{"formula": "Sr2VWO6", "sg": "#12", "xc": "r²SCAN+U and HSE06", "ion-clamped dielectric constant": 7.71, "ionic contribution to the dielectric constant": 16.0, "real part of the refractive index": 2.78, "refractive index anisotropy (Δn)": 1.143, "R (below E_g)": 0.221, "electronic part of the polarisability (α_el) [Å³ per formula unit]": 20.3}
{"formula": "C8H12F6N4O6S2Zn", "sg": "#2", "xc": "r²SCAN+rVV10 shifted to the HSE06 gap", "photon energy at which the direct absorption coefficient reaches 1 μm⁻¹ [eV]": 6.60, "computed E_onset − E_g [eV]": 0.35, "photon energy at which the direct absorption coefficient reaches 10 μm⁻¹ [eV]": 7.33, "α_direct at λ = 589 nm [per μm]": 0.00, "theoretical maximum power conversion efficiency of a 0.5 μm thick solar cell from direct absorption [%]": 0.0}
{"formula": "Ba4Rh2Ag5", "sg": "#10", "xc": "r2SCAN", "5p orbital population per Ba atom (occupied states)": 6.0, "centroid of the occupied Ba 5p PDOS (E_F = 0) [eV]": -13.85, "4d orbital population per Rh atom (occupied states)": 8.8, "centroid of the occupied Rh 4d PDOS (E_F = 0) [eV]": -1.70, "4d orbital population per Ag atom (occupied states)": 9.9, "centroid of the occupied Ag 4d PDOS (E_F = 0) [eV]": -4.82}
{"formula": "Cu3VTe2S2", "sg": "#35", "xc": "r2SCAN", "position of the strongest Raman peak [cm-1]": 253, "Raman peak area percent (strongest line)": 30, "scattering efficiency of the strongest Raman line [×10⁻⁹ per cm per sr]": 6300, "total Raman scattering efficiency S [×10⁻⁹ per cm per sr]": 21000, "average electronic dielectric constant": 8.73}